Computed values

CuGaHg2S4 (I-4, no. 82); r2SCAN+rVV10; magnetic moment: 0.00 μB/formula unit
Fe2O4Yb (R-3m, no. 166); B3LYP; total magnetic moment: 0.10 μB/formula unit
ZnAl2GeSe6 (Cc); r2SCAN+rVV10; total spin moment per formula unit: 0.00 μB
Fe3GaSi2 (P6/mmm); HSE12; net magnetic moment: 0.00 μB per formula unit
As2Cs3Lu (Pccm, no. 49); r2SCAN+rVV10; magnetic moment: 0.00 μB per formula unit
B4CrNO6 (F-43m, no. 216); r2SCAN+U; magnetic moment per formula unit: 0.00 μB
CuSi2 (Cmcm, no. 63); r2SCAN; magnetic moment per formula unit: 0.00 μB
HfMo2 (Fd-3m); revPBE+D3; net magnetic moment: 0.00 μB per formula unit
Ni9Sn (P-3m1); r2SCAN (remark: the magnetic order is undecided); total spin moment per formula unit: 0.00 μB
YPd5Al2 (I4/mmm); r2SCAN+rVV10; net moment per formula unit: 0.00 μB
Ti8V2Co (C2/m); r2SCAN; magnetic moment: 0.00 μB per formula unit
Fe3Al (P63/mmc); r2SCAN; total spin moment: 7.33 μB/formula unit
As4Pa3 (I-43d, no. 220); r2SCAN; magnetic moment: 2.87 μB per formula unit
YC3N5 (Pbca); r2SCAN+rVV10; magnetic moment: 0.00 μB per formula unit
PrEr3S6 (P21/m); r2SCAN (remark: 4f moments left out); total spin moment per formula unit: 0.00 μB
CrFe5Ni (R3m, no. 160); PBEsol (remark: another spin order may be lower); total magnetic moment: 5.27 μB/formula unit
ZnAl2Te4 (Pc); r2SCAN; total spin moment: 0.00 μB/formula unit
AlGa4InN6 (Pmm2, no. 25); r2SCAN; magnetic moment: 0.00 μB/formula unit
FePtPdNi (R3m); vdW-DF-cx (remark: another spin order may be lower); total magnetic moment per formula unit: 3.95 μB
MgCdFe2Ti2(PO4)6 (R3); r2SCAN+U; net magnetic moment: 0.00 μB per formula unit
Cl7CsCu2K2 (Cmce, no. 64); r2SCAN+rVV10; total spin moment: 0.00 μB per formula unit
Ni8Ga (I4/mmm); PBE; total spin moment: 3.40 μB per formula unit
BiOSe (C2/m, no. 12); r2SCAN+D4; total magnetic moment: 0.00 μB/formula unit
CaN (C2/m, no. 12); r2SCAN; total spin moment: 0.00 μB/formula unit
CuIr (R-3m, no. 166); r2SCAN (remark: the magnetic order is undecided); net magnetic moment: 0.4 μB/formula unit
Co7Ni2 (Cmcm, no. 63); r2SCAN; net magnetic moment: 13.73 μB per formula unit
Sr2HfZrO6 (P21/c); r2SCAN; magnetic moment: 0.00 μB per formula unit
Zr2VRe3 (R-3m); r2SCAN; net moment per formula unit: 0.00 μB
NiOsSb6 (C2/m, no. 12); PBEsol; magnetic moment: 0.00 μB per formula unit
FeH4O4Pt (P2/m, no. 10); r2SCAN+rVV10 (remark: another spin order may be lower); magnetic moment: 2.08 μB/formula unit
O5PtY2 (Immm, no. 71); r2SCAN; total spin moment: 0.00 μB/formula unit
FeO3Tl (Pnma, no. 62); r2SCAN+U; total spin moment: 0.00 μB per formula unit